First-principles data

r2SCAN predicts that Au6ZnIn (Fmmm) has a convex hull distance ΔE_hull of 47 meV/atom, a cohesive energy per atom of 3.15 eV per atom, an electronic density of states at the Fermi level N(E_F) of 0.33 per eV per atom, a band-structure Sommerfeld coefficient γ_band of 6.16 mJ/(mol K²), a theoretical density of 15.85 g cm⁻³ and a heat of formation with spin-orbit effects included of -0.099 eV per atom. r²SCAN+rVV10 gives (NH4)2S2O8 (P21/c) a S_vib(50 K) of 28 J/(mol K), a S_vib(100 K) of 86 J/(mol K), a S_vib(200 K) of 196 J/(mol K), a S_vib(298 K) of 284 J/(mol K), a S_vib(600 K) of 488 J/(mol K) and a S_vib(1000 K) of 676 J/(mol K). PBEsol+DMFT predicts that the titanium nitride TiN (No. 187) has a Sommerfeld coefficient of 8.732 mJ/(mol K²). Measurements on TiN (Fm-3m) find a Sommerfeld coefficient of 2.5 mJ/(mol K²) (low-temperature specific heat). r2SCAN gives Pd₃Pb with 2 of 15 Pd atoms replaced by Pt and 1 of 5 Pb atoms by Sn a volume change relative to the constituent elements of -11.2 %, an energy of formation ΔE_f of -0.353 eV/atom and an energy above the convex hull of competing phases of 0.0010 eV/atom. r2SCAN gives Y₅Ir₃ intermetallic (No. 130) a S_vib(50 K) of 52.8 J/(mol K), a S_vib(100 K) of 140.8 J/(mol K), a S_vib(200 K) of 262.4 J/(mol K), a S_vib(298 K) of 338.4 J/(mol K), a S_vib(600 K) of 476.0 J/(mol K) and a S_vib(1000 K) of 577.6 J/(mol K). r2SCAN gives BaCuO₂(O₂) (No. 2) a S_vib(50 K) of 16.2 J/(mol K), a S_vib(100 K) of 48.0 J/(mol K), a S_vib(200 K) of 104.4 J/(mol K), a S_vib(298 K) of 148.2 J/(mol K), a S_vib(600 K) of 238.8 J/(mol K) and a S_vib(1000 K) of 311.4 J/(mol K). r2SCAN predicts that CaIrGe2 (Cmcm) has a convex hull distance ΔE_hull of 23 meV/atom, a cohesive energy per atom of 4.89 eV per atom, an electronic density of states at the Fermi level N(E_F) of 0.42 per eV per atom, a band-structure Sommerfeld coefficient γ_band of 3.96 mJ/(mol K²), a theoretical density of 7.84 g cm⁻³ and a heat of formation with spin-orbit effects included of -0.638 eV per atom. PBEsol+DMFT predicts that Ru₂Co₁₁NiZn₂ intermetallic (No. 139) has a Sommerfeld coefficient of 136.10 mJ/(mol K²). r2SCAN predicts that Sr₂MgAu₄In₃ intermetallic (No. 115) has a convex hull distance ΔE_hull of 41 meV/atom, a cohesive energy per atom of 3.24 eV per atom, an electronic density of states at the Fermi level N(E_F) of 0.54 per eV per atom, a band-structure Sommerfeld coefficient γ_band of 12.7 mJ/(mol K²), a theoretical density of 8.89 g cm⁻³ and a heat of formation with spin-orbit effects included of -0.636 eV per atom. r²SCAN+rVV10 predicts that the palladium gold telluride PdAu₂Te₄ (No. 74) has a convex hull distance ΔE_hull of 108 meV/atom, a cohesive energy per atom of 3.24 eV per atom, an electronic density of states at the Fermi level N(E_F) of 0.52 per eV per atom, a band-structure Sommerfeld coefficient γ_band of 8.54 mJ/(mol K²), a theoretical density of 8.83 g cm⁻³ and a heat of formation with spin-orbit effects included of -0.089 eV per atom. r2SCAN gives the strontium zinc tin germanide Sr₂Zn₄Sn₃Ge (No. 115) a convex hull distance ΔE_hull of 16 meV/atom, a cohesive energy per atom of 2.70 eV per atom, an electronic density of states at the Fermi level N(E_F) of 0.26 per eV per atom, a band-structure Sommerfeld coefficient γ_band of 6.0 mJ/(mol K²), a theoretical density of 6.15 g cm⁻³ and a heat of formation with spin-orbit effects included of -0.390 eV per atom. r2SCAN gives the strontium bismuth indium oxide SrBi₂InO₆ (No. 146) a convex hull distance ΔE_hull of 106 meV/atom, a cohesive energy per atom of 4.26 eV per atom, an electronic density of states at the Fermi level N(E_F) of 0.15 per eV per atom, a band-structure Sommerfeld coefficient γ_band of 3.5 mJ/(mol K²), a theoretical density of 7.67 g cm⁻³ and a heat of formation with spin-orbit effects included of -1.588 eV per atom.